At the DFT (LDA) level, rhombohedral KAuCl₂ (potassium gold chloride) (R3̄m) shows a unit cell volume (hexagonal axes, 12 atoms) of 408.0 Å³.

At the r2SCAN+rVV10 level, Zn3NiS5 (Pmn21) shows a unit cell volume of 1304 Å³ and a number of formula units Z of 8.

According to DFT-PBEsol, Sc3Zn2Ga (P-3m1) has a unit cell volume (6 atoms) of 108.1 Å³ and a volume per atom of 18.02 Å³.

At the DFT-PBEsol level, rock-salt LaSb (Fm-3m) shows a unit cell volume (Z = 4) of 268.3 Å³ and a volume per atom of 33.54 Å³.

According to SevenNet-l3i5 (machine-learned potential), trigonal GaAlInP₃ (gallium aluminum indium phosphide) (P3m1) has a unit cell volume of 135.2 Å³ and a number of atoms in the cell of 6.

At the PBE+D3(BJ) level, tetragonal Na₆O₂ClBr (P4/mmm) shows a unit cell volume of 183.0 Å³ and a number of formula units Z of 1.

According to DFT-HSE06, orthorhombic IrB₂ (iridium boride) (Pmmn) has a unit cell volume of 56.34 Å³ and a number of formula units Z of 2.

According to DFT-PBE, trigonal Zr₂TiO₆ (zirconium titanium oxide) (P3̄m1) has a unit cell volume of 94.81 Å³ and a number of formula units Z of 1.

According to OFR2, CuHf2P3 (P-4m2) has a unit cell volume of 96.84 Å³ and a number of formula units Z of 1.

At the DFT-r2SCAN level, tetragonal LiBeP (lithium beryllium phosphide) (P4/nmm) shows a unit cell volume (Z = 2) of 78.12 Å³.

At the DFT-PBEsol level, monoclinic Ta₄Ti₃C₇ (tantalum titanium carbide) (Cm) shows a unit cell volume (Z = 2) of 295.7 Å³ and a volume per atom of 10.56 Å³.

At the PBE+U level, SrFeTaO5 (C2/c) shows a unit cell volume of 461.1 Å³ and a number of atoms in the cell of 32.

At the r2SCAN+rVV10 level, orthorhombic Rb₂SnAs₂ (rubidium tin arsenide) (Ibam) shows a unit cell volume (20 atoms) of 718.0 Å³ and a volume per atom of 35.90 Å³.

At the CHGNet 0.3.0 (machine-learned potential) level, monoclinic V₆O₁₃ (vanadium oxide) (C2/m) shows a unit cell volume of 460.9 Å³ and a number of formula units Z of 2.

At the HISS+SOC level, rhombohedral CsRb₂BiF₆ (cesium rubidium bismuth fluoride) (R3) shows a unit cell volume (hexagonal axes, Z = 3) of 709.4 Å³.

At the DFT-r2SCAN level, B1 AlN shows a unit cell volume (8 atoms) of 65.63 Å³.